Calculated properties

According to r2SCAN, monoclinic Ta3Nb2Mo (space group P2_1/m, #11) has an imaginary part of the interband dielectric function at 0.5 eV of 155, an imaginary part of the interband dielectric function at 0.75 eV of 77, an imaginary part of the interband dielectric function at 1 eV of 33, an imaginary part of the interband dielectric function at 1.25 eV of 20, an imaginary part of the interband dielectric function at 1.5 eV of 16 and an imaginary part of the interband dielectric function at 2 eV of 18.
According to r2SCAN, Sc2Rh3Zn2 (space group C2/m) has an imaginary part of the interband dielectric function at 0.5 eV of 69, an imaginary part of the interband dielectric function at 0.75 eV of 57, an imaginary part of the interband dielectric function at 1 eV of 32, an imaginary part of the interband dielectric function at 1.25 eV of 30, an imaginary part of the interband dielectric function at 1.5 eV of 24 and an imaginary part of the interband dielectric function at 2 eV of 17.
At the r2SCAN level, hexagonal ThNiIn (space group P-62m, #189) shows an imaginary part of the interband dielectric function at 0.5 eV of 48, an imaginary part of the interband dielectric function at 0.75 eV of 36, an imaginary part of the interband dielectric function at 1 eV of 39, an imaginary part of the interband dielectric function at 1.25 eV of 42, an imaginary part of the interband dielectric function at 1.5 eV of 29 and an imaginary part of the interband dielectric function at 2 eV of 28.
According to r2SCAN, La6IrGe2 (space group P-62m) has an imaginary part of the interband dielectric function at 0.5 eV of 77, an imaginary part of the interband dielectric function at 0.75 eV of 62, an imaginary part of the interband dielectric function at 1 eV of 42, an imaginary part of the interband dielectric function at 1.25 eV of 27, an imaginary part of the interband dielectric function at 1.5 eV of 20 and an imaginary part of the interband dielectric function at 2 eV of 16.
According to r2SCAN, monoclinic NiPtGa6 (space group C2/m, #12) has an imaginary part of the interband dielectric function at 0.5 eV of 88, an imaginary part of the interband dielectric function at 0.75 eV of 61, an imaginary part of the interband dielectric function at 1 eV of 39, an imaginary part of the interband dielectric function at 1.25 eV of 36, an imaginary part of the interband dielectric function at 1.5 eV of 32 and an imaginary part of the interband dielectric function at 2 eV of 20.
According to r2SCAN, Ca2Mg3Ag2 (space group C2/m) has an imaginary part of the interband dielectric function at 0.5 eV of 100, an imaginary part of the interband dielectric function at 0.75 eV of 63, an imaginary part of the interband dielectric function at 1 eV of 32, an imaginary part of the interband dielectric function at 1.25 eV of 18, an imaginary part of the interband dielectric function at 1.5 eV of 13 and an imaginary part of the interband dielectric function at 2 eV of 9.4.
According to r2SCAN+rVV10, monoclinic Ba2GaAsN (space group P2_1/m, #11) has an imaginary part of the interband dielectric function at 0.5 eV of 5.9, an imaginary part of the interband dielectric function at 0.75 eV of 2.9, an imaginary part of the interband dielectric function at 1 eV of 6.2, an imaginary part of the interband dielectric function at 1.25 eV of 5.3, an imaginary part of the interband dielectric function at 1.5 eV of 5.9 and an imaginary part of the interband dielectric function at 2 eV of 4.8.
At the r2SCAN level, Ag3InGa2 (space group Pmmn) shows an imaginary part of the interband dielectric function at 0.5 eV of 83, an imaginary part of the interband dielectric function at 0.75 eV of 62, an imaginary part of the interband dielectric function at 1 eV of 49, an imaginary part of the interband dielectric function at 1.25 eV of 39, an imaginary part of the interband dielectric function at 1.5 eV of 31 and an imaginary part of the interband dielectric function at 2 eV of 24.
According to r2SCAN, orthorhombic Eu2Ta2O7 (space group Cmcm, #63) has an imaginary part of the interband dielectric function at 3 eV of 0.78 and an imaginary part of the interband dielectric function at 5 eV of 3.0.
At the r2SCAN level, orthorhombic Sc5Ni4Si6 (space group Immm, #71) shows an imaginary part of the interband dielectric function at 0.5 eV of 40, an imaginary part of the interband dielectric function at 0.75 eV of 30, an imaginary part of the interband dielectric function at 1 eV of 26, an imaginary part of the interband dielectric function at 1.25 eV of 23, an imaginary part of the interband dielectric function at 1.5 eV of 20 and an imaginary part of the interband dielectric function at 2 eV of 21.
According to r2SCAN+rVV10, trigonal W3MoTe2Se2S4 (space group P3m1, #156) has an imaginary part of the interband dielectric function at 0.5 eV of 0.04, an imaginary part of the interband dielectric function at 0.75 eV of 0.11, an imaginary part of the interband dielectric function at 1 eV of 1.2, an imaginary part of the interband dielectric function at 1.25 eV of 2.2, an imaginary part of the interband dielectric function at 1.5 eV of 3.7 and an imaginary part of the interband dielectric function at 2 eV of 8.4.
At the r2SCAN level, rhombohedral Sc8P3NSe4 (space group R-3m, #166) shows an imaginary part of the interband dielectric function at 0.5 eV of 20, an imaginary part of the interband dielectric function at 0.75 eV of 9.9, an imaginary part of the interband dielectric function at 1 eV of 5.5, an imaginary part of the interband dielectric function at 1.25 eV of 5.2, an imaginary part of the interband dielectric function at 1.5 eV of 5.0 and an imaginary part of the interband dielectric function at 2 eV of 6.2.
According to r2SCAN, tetragonal SrRhIrSn2 (space group P4/nmm, #129) has an imaginary part of the interband dielectric function at 3 eV of 8.2 and an imaginary part of the interband dielectric function at 5 eV of 6.0.
At the r2SCAN level, Sc3Ni4Ge2Si2 (space group Immm) shows an imaginary part of the interband dielectric function at 3 eV of 14 and an imaginary part of the interband dielectric function at 5 eV of 9.7.
According to r2SCAN, orthorhombic AgZn2Ga (space group Imm2, #44) has an imaginary part of the interband dielectric function at 0.5 eV of 76, an imaginary part of the interband dielectric function at 0.75 eV of 92, an imaginary part of the interband dielectric function at 1 eV of 77, an imaginary part of the interband dielectric function at 1.25 eV of 49, an imaginary part of the interband dielectric function at 1.5 eV of 42 and an imaginary part of the interband dielectric function at 2 eV of 24.
According to r2SCAN, tetragonal La2Ir4AuSn3 (space group P-4m2, #115) has an imaginary part of the interband dielectric function at 0.5 eV of 62, an imaginary part of the interband dielectric function at 0.75 eV of 35, an imaginary part of the interband dielectric function at 1 eV of 32, an imaginary part of the interband dielectric function at 1.25 eV of 32, an imaginary part of the interband dielectric function at 1.5 eV of 27 and an imaginary part of the interband dielectric function at 2 eV of 16.
According to r2SCAN, tetragonal HfAuGa2 (space group P4/mmm, #123) has an imaginary part of the interband dielectric function at 0.5 eV of 33, an imaginary part of the interband dielectric function at 0.75 eV of 32, an imaginary part of the interband dielectric function at 1 eV of 25, an imaginary part of the interband dielectric function at 1.25 eV of 22, an imaginary part of the interband dielectric function at 1.5 eV of 24 and an imaginary part of the interband dielectric function at 2 eV of 22.
At the r2SCAN level, Mg2Pd2Pt3 (space group C2/m) shows an imaginary part of the interband dielectric function at 0.5 eV of 79, an imaginary part of the interband dielectric function at 0.75 eV of 57, an imaginary part of the interband dielectric function at 1 eV of 48, an imaginary part of the interband dielectric function at 1.25 eV of 42, an imaginary part of the interband dielectric function at 1.5 eV of 36 and an imaginary part of the interband dielectric function at 2 eV of 23.
At the r2SCAN level, tetragonal Zr4NbTe4 (space group I4/m, #87) shows an imaginary part of the interband dielectric function at 3 eV of 9.1 and an imaginary part of the interband dielectric function at 5 eV of 8.6.
At the r2SCAN level, tetragonal NaAg2Cd4 (space group I4/mmm, #139) shows an imaginary part of the interband dielectric function at 3 eV of 5.5 and an imaginary part of the interband dielectric function at 5 eV of 2.0.
According to r2SCAN, tetragonal La2MgCu4Zn3 (space group P-4m2, #115) has an imaginary part of the interband dielectric function at 3 eV of 6.3 and an imaginary part of the interband dielectric function at 5 eV of 5.2.
According to r2SCAN, monoclinic Ti2Pd5 (space group C2/c, #15) has an imaginary part of the interband dielectric function at 3 eV of 24 and an imaginary part of the interband dielectric function at 5 eV of 7.8.
At the r2SCAN level, orthorhombic Nb14RhPd (space group Cmmm, #65) shows an imaginary part of the interband dielectric function at 0.5 eV of 151, an imaginary part of the interband dielectric function at 0.75 eV of 92, an imaginary part of the interband dielectric function at 1 eV of 60, an imaginary part of the interband dielectric function at 1.25 eV of 45, an imaginary part of the interband dielectric function at 1.5 eV of 34 and an imaginary part of the interband dielectric function at 2 eV of 26.
At the r2SCAN level, Ca2LaZn2 (space group Cmcm) shows an imaginary part of the interband dielectric function at 3 eV of 6.1 and an imaginary part of the interband dielectric function at 5 eV of 3.7.
According to r2SCAN, orthorhombic CuAgZn6 (space group Pmm2, #25) has an imaginary part of the interband dielectric function at 0.5 eV of 77, an imaginary part of the interband dielectric function at 0.75 eV of 23, an imaginary part of the interband dielectric function at 1 eV of 9.8, an imaginary part of the interband dielectric function at 1.25 eV of 6.5, an imaginary part of the interband dielectric function at 1.5 eV of 6.9 and an imaginary part of the interband dielectric function at 2 eV of 25.
According to r2SCAN, orthorhombic MoRu3 (space group Pmm2, #25) has an imaginary part of the interband dielectric function at 3 eV of 32 and an imaginary part of the interband dielectric function at 5 eV of 12.
At the r2SCAN level, orthorhombic La5NiGe2 (space group Pbam, #55) shows an imaginary part of the interband dielectric function at 0.5 eV of 50, an imaginary part of the interband dielectric function at 0.75 eV of 41, an imaginary part of the interband dielectric function at 1 eV of 33, an imaginary part of the interband dielectric function at 1.25 eV of 27, an imaginary part of the interband dielectric function at 1.5 eV of 26 and an imaginary part of the interband dielectric function at 2 eV of 18.
According to r2SCAN, monoclinic La8Cu2Zn (space group C2/m, #12) has an imaginary part of the interband dielectric function at 0.5 eV of 94, an imaginary part of the interband dielectric function at 0.75 eV of 67, an imaginary part of the interband dielectric function at 1 eV of 49, an imaginary part of the interband dielectric function at 1.25 eV of 41, an imaginary part of the interband dielectric function at 1.5 eV of 35 and an imaginary part of the interband dielectric function at 2 eV of 23.
According to r2SCAN, monoclinic FeNi (space group C2/m, #12) has an imaginary part of the interband dielectric function at 0.5 eV of 35, an imaginary part of the interband dielectric function at 0.75 eV of 29, an imaginary part of the interband dielectric function at 1 eV of 23, an imaginary part of the interband dielectric function at 1.25 eV of 21, an imaginary part of the interband dielectric function at 1.5 eV of 26 and an imaginary part of the interband dielectric function at 2 eV of 24.
At the r2SCAN level, tetragonal Ba2RhAu3Sn4 (space group P-4m2, #115) shows an imaginary part of the interband dielectric function at 0.5 eV of 42, an imaginary part of the interband dielectric function at 0.75 eV of 37, an imaginary part of the interband dielectric function at 1 eV of 32, an imaginary part of the interband dielectric function at 1.25 eV of 33, an imaginary part of the interband dielectric function at 1.5 eV of 18 and an imaginary part of the interband dielectric function at 2 eV of 13.
At the r2SCAN level, hexagonal Y3Mg3AuZn2 (space group P-62m, #189) shows an imaginary part of the interband dielectric function at 3 eV of 7.9 and an imaginary part of the interband dielectric function at 5 eV of 6.6.
According to r2SCAN, La3Pt4Ga2 (space group C2/m) has an imaginary part of the interband dielectric function at 0.5 eV of 82, an imaginary part of the interband dielectric function at 0.75 eV of 44, an imaginary part of the interband dielectric function at 1 eV of 32, an imaginary part of the interband dielectric function at 1.25 eV of 25, an imaginary part of the interband dielectric function at 1.5 eV of 19 and an imaginary part of the interband dielectric function at 2 eV of 13.